PBEsol on HSE06 bands+SOC gives free holes in ordered AlSb0.25As0.75 in P-43m a total density-of-states effective mass at 300 K of 0.78 m₀, a band-edge effective density of states at T = 300 K of 1.7 ×10¹⁹ per cm³, a model-predicted Seebeck coefficient α at a doping level of 1e18 cm⁻³ and T = 300 K of 400 μV K⁻¹, a PF_max (model, 300 K) of 20 μW/(cm K²), an ion-clamped dielectric constant of 9.00 and a static relative permittivity of 10.9.